Calculated properties

formula  space group  functional  result
orthorhombic Nb3WO8  Immm  GGA-PBEsol  unit cell volume 275.6 Å³; number of formula units Z 2
rhombohedral Y2AlN3  R3  GGA-PBEsol  conventional cell volume (hexagonal axes, 36 atoms) 534.6 Å³; volume per atom 14.85 Å³
orthorhombic La2AgBiS5  Pnma  r²SCAN  unit cell volume 861.1 Å³; number of atoms in the cell 36
hexagonal CaPtP  P63/mmc  DFT-LDA  volume of the unit cell (Z = 2) 113.7 Å³
trigonal Ta4Au2C3  P-3m1  r²SCAN  unit-cell volume (Z = 1) 121.5 Å³
cubic Zn6SnSiNF  F-43m  PET-MAD-S 1.6 (machine-learned potential)  unit cell volume 633.0 Å³; number of atoms in the cell 40
tetragonal PbBi  P4/mmm  optB88-vdW  cell volume 66.24 Å³; number of atoms in the cell 2
trigonal Li2BaCaAs2  P-3m1  r²SCAN+SOC  cell volume V (6 atoms) 141.7 Å³